Simulation summary

1. orthorhombic SrAg10Al2 in Fmmm: DFT-r2SCAN unscreened Drude plasma energy 5.20 eV, smallest principal Drude plasma energy ħω_p 4.82 eV, lowest plasmon energy 7.39 eV, localized surface plasmon resonance quality factor −ε1/ε2 at 633 nm 1.5, absorptance averaged over the solar spectrum in the opaque limit 22 %, T_vis of a 10 nm film 32 %
2. trigonal InHfTaO6 in P-31c: DFT-HSE06 computed direct band gap 4.80 eV, computed SOC-corrected band gap 4.63 eV, computed smallest direct gap including spin–orbit coupling (SOC) 4.80 eV
3. HfNCl in R-3m: r²SCAN+rVV10 E_form -2.20 eV per atom
4. VMo4GeSi2 in I4/mcm, (101) surface, 10.8 Å film: DFT-PBEsol density of states within about 0.2 eV of the Fermi energy 0.820 states/eV per atom
5. rhombohedral Ba7Ti2Ta4O21 in R-3m, at T = 600 K: DFT-r2SCAN κL along a in a single 100 nm grain 2.0 W/m-K, b-axis κph within one 100 nm crystallite 2.0 W/m-K, phonon thermal conductivity in the c direction inside one 100 nm grain 1.4 W/m-K
6. P63/mmc Ru(10-11) on Fd-3m C(100): r²SCAN+rVV10 (remark: this method failed a lab check: work of separation) work of separation 4.93 J m-2
7. tetragonal Co3NiAl4 in P4/mmm, copper-on-cobalt substitution (site 2 of 2), on 1 of 12 sublattice sites: MS1 (remark: doubtful: it includes the strain energy of another functional's geometry) energy of substitution 0.71 eV
8. tetragonal Sc2ZrFe2Ru4Sb3 in I4/mmm: DFT-PBEsol computed VBM–CBM gap 0.00 eV
9. orthorhombic Cd2BeO3 in Cmc21, at T = 600 K: DFT-r2SCAN 50% quantile of the κL-weighted phonon frequency distribution for a 100 nm grain size 56 1/cm, 90% quantile of the κL-weighted phonon frequency distribution for a 100 nm grain size 387 1/cm
10. orthorhombic PdAu2Al2 in Cmc21: DFT-r2SCAN number of 4d electrons per palladium atom in filled states 9.4, palladium 4d band centre (filled states only, Fermi level at zero) -3.50 eV, number of 5d electrons per gold atom in filled states 9.6, gold 5d band centre (filled states only, Fermi level at zero) -5.58 eV, number of 3p electrons per aluminum atom in filled states 2.3, aluminum 3p band centre (filled states only, Fermi level at zero) -4.25 eV
11. CuMgZn2S4 in I-42m: DFT-r2SCAN intensity reflection coefficient at 450 nm 14 %, intensity reflection coefficient at 550 nm 11 %, intensity reflection coefficient at 633 nm 9 %, intensity reflection coefficient at 650 nm 8 %
12. CrB/Ge(110) interface: DFT-r2SCAN interfacial energy 1.91 J m-2
13. VH2(111) covered by VB2(10-11): r²SCAN+rVV10 work of separation 2.34 J m-2, shortest nearest-neighbour distance across the interface 1.38 Å, contact potential difference 0.19 eV
14. Sc4RuCu3 in P4/mmm: DFT-r2SCAN shear modulus 47.1 GPa, Young modulus 123 GPa, Poisson's ratio 0.31, density 5.82 g/cm3, B 106 GPa, elastic anisotropy index Aᵁ 0.03
15. orthorhombic Ti2Te in Pnnm: DFT-r2SCAN D(EF) with spin-orbit interaction 0.64 per eV per atom
16. Y6Sc2Ag in P42/mnm: DFT-r2SCAN average QTAIM atomic volume of Y 25.8 Å^3, average QTAIM atomic volume of Sc 36.7 Å^3, average QTAIM atomic volume of Ag 38.1 Å^3
17. monoclinic La3Cu4Ag2 in C2/m: DFT-r2SCAN absorption cross section per unit volume of a small sphere in water from 400 to 700 nm 29 μm²/μm³, absorption cross section per unit volume of a small sphere in water from 700 to 1350 nm 3.2 μm²/μm³
18. orthorhombic RbTlCu2I4 in I222: r²SCAN+rVV10 computed direct band gap 2.75 eV, computed SOC-corrected band gap 2.12 eV
19. Na2LiCrBr6 in R3: r²SCAN+U+rVV10 computed VBM–CBM gap 2.39 eV
20. tetragonal Hf2Pt2AlSb in I-42d: DFT-r2SCAN ε∞ 15.0, ionic permittivity 4.26, refr. index 3.87, refractive index anisotropy (Δn) 0.024, reflectivity below the band gap 0.348, electronic polarisability 24.2 Å³ per formula unit
21. cubic perovskite PbZrO3: r²SCAN shifted to the HSE06 gap+SOC refractive index n (λ → ∞) 2.46, ε∞ 6.07, index of refraction n for 589 nm light 2.60, constringence 13, threshold energy for direct absorption of 1 per micrometer 3.09 eV, computed absorption threshold measured from the band-gap energy 0.00 eV [experimental value: PbZrO3 (Pbam): refractive index = 2.2 (at 589 nm, greatest principal value), electronic permittivity = 4.8]
22. monoclinic Al4NPBi2 in Pm: DFT-r2SCAN E_form -0.27 eV per atom
23. orthorhombic CaNiN2 in Amm2: DFT-r2SCAN volume 11.7 A^3/atom
24. monoclinic Ba2Ni(PO4)2 in P21/c: r²SCAN+U zz component of the Ni electric-field-gradient tensor in its principal axis system 2.61 ×10²¹ V/m², asymmetry parameter of the electric field gradient at Ni 0.42, magnitude of e²qQ/h at the Ni site 10.2 MHz, highest pure quadrupole resonance frequency of nickel 5.26 MHz
25. rhombohedral LaNiPd2Ga4 in R-3m: DFT-r2SCAN average partial charge on lanthanum by Bader partitioning 1.50 e, average partial charge on nickel by Bader partitioning -0.27 e, average partial charge on palladium by Bader partitioning -0.88 e, average partial charge on gallium by Bader partitioning 0.13 e
26. monoclinic LaY5C3Se3 in Cm: r²SCAN+SOC (remark: doubtful: it includes the strain energy of another functional's geometry) E_mix (ref. Y2CSe and La2CSe, both R-3m) 18.58 meV/atom
27. orthorhombic K2SiP2 in Ibam: r²SCAN+rVV10 and r²SCAN Frohlich constant for electrons 1.66, electron polaron stabilization energy 50 meV, electron-polaron mass m_pol 1.0 m₀, Fröhlich α (holes) 2.19, E_bind of the hole polaron 64 meV, m* (hole polaron) 1.7 m₀
28. cubic MnPdPtAl in F-43m: DFT-r2SCAN computed VBM–CBM gap 0.00 eV
29. rock-salt TmTe in Fm-3m, 4f electrons not frozen in the core: DFT-r2SCAN E_form -1.76 eV per atom
30. rhombohedral Y3NbCo8 in R3m: DFT-r2SCAN E_form -0.02 eV per atom
31. Ga5AlPSb5 in P1, Se substituting for Sb (site 5 of 5), 1 in 10: r²SCAN+SOC (remark: doubtful: it includes the strain energy of another functional's geometry) energy of substitution -0.32 eV
32. trigonal Rb2Sn2PBi in P3m1: DFT-r2SCAN (remark: doubtful: the gap is so narrow that the bands may be crossed or inverted) computed VBM–CBM gap 0.03 eV